{"formula": "Hf2 P1 Zn1", "sg": "P2_1/m", "xc": "r2SCAN", "elastic constant (C44) [GPa]": 149, "elastic constant (C55) [GPa]": 81.9, "elastic constant (C66) [GPa]": 83.2, "elastic constant (C15) [GPa]": -19.6, "elastic constant (C25) [GPa]": 13.8, "elastic constant (C35) [GPa]": -4.3}
{"formula": "Br10 Ni1 Sc6", "sg": "P-1", "xc": "r2SCAN+rVV10", "elastic constant (C44) [GPa]": 18.7, "elastic constant (C55) [GPa]": 18.3, "elastic constant (C66) [GPa]": 19.6, "elastic constant (C14) [GPa]": -0.2, "elastic constant (C15) [GPa]": -1.7, "elastic constant (C16) [GPa]": -2.0}
{"formula": "Ca2 Cr1 O6 Ti1", "sg": "P2_1/c", "xc": "r2SCAN+U", "elastic constant (C46) [GPa]": 1.1}
{"formula": "Ga2TiO5", "sg": "C2/c", "xc": "r2SCAN", "elastic constant (C11) [GPa]": 307, "elastic constant (C12) [GPa]": 172, "elastic constant (C13) [GPa]": 153, "elastic constant (C22) [GPa]": 372, "elastic constant (C23) [GPa]": 159, "elastic constant (C33) [GPa]": 339}
{"formula": "C5H16Cl2MgO9P2", "sg": "P-1", "xc": "r2SCAN+rVV10", "elastic constant (C24) [GPa]": 3.3, "elastic constant (C25) [GPa]": 4.3, "elastic constant (C26) [GPa]": 2.1, "elastic constant (C34) [GPa]": -4.2, "elastic constant (C35) [GPa]": -0.1, "elastic constant (C36) [GPa]": 2.2}
{"formula": "Bi1 Mg3 Zn1", "sg": "P2_1/m", "xc": "r2SCAN", "elastic constant (C46) [GPa]": 4.4}
{"formula": "F8 Sn1 Y2", "sg": "C2/m", "xc": "r2SCAN", "remark": "elastically unstable", "elastic constant (C11) [GPa]": 188, "elastic constant (C12) [GPa]": 53.9, "elastic constant (C13) [GPa]": 47.6, "elastic constant (C22) [GPa]": 181, "elastic constant (C23) [GPa]": 64.2, "elastic constant (C33) [GPa]": 147}
{"formula": "AuGaO2", "sg": "P63/mmc", "xc": "r2SCAN", "elastic constant (C11) [GPa]": 267, "elastic constant (C12) [GPa]": 106, "elastic constant (C13) [GPa]": 111, "elastic constant (C33) [GPa]": 467, "elastic constant (C44) [GPa]": 28.0}